{"compound": "Y2MnCo", "space_group": "R3m, No. 160", "method": "r2SCAN+rVV10", "ΔE_hull [meV/atom]": 147, "atomization energy per atom [eV atom⁻¹]": 4.25, "DOS at E_F [per eV per atom]": 0.48, "bare electronic specific heat coefficient γ [mJ/(mol K²)]": 4.56, "mass per unit volume [g/cm^3]": 5.21}